First-principles data

1. ZnCu2SiTe4 (#121): HSE06+D3 net moment per formula unit 0.00 μB